According to r2SCAN, γ′-Fe3PtN has a transport spin polarisation Pt of -27 %, a minimum plasma frequency over all directions of 4.00 eV, a largest plasma energy ħω_p along any direction of 4.00 eV, a ρ0λ of 11.0 10⁻¹⁶ Ω m², a ρλ figure of merit along the optimum axis of 11.0 10⁻¹⁶ Ω m² and a ρλ figure of merit along the least favorable axis of 11.0 10⁻¹⁶ Ω m². According to r2SCAN, Mn2ZnH (#119) has a transport spin polarisation Pt of 46 %, a minimum plasma frequency over all directions of 3.66 eV, a largest plasma energy ħω_p along any direction of 5.66 eV, a ρ0λ of 12.7 10⁻¹⁶ Ω m², a ρλ figure of merit along the optimum axis of 10.4 10⁻¹⁶ Ω m² and a ρλ figure of merit along the least favorable axis of 22.7 10⁻¹⁶ Ω m².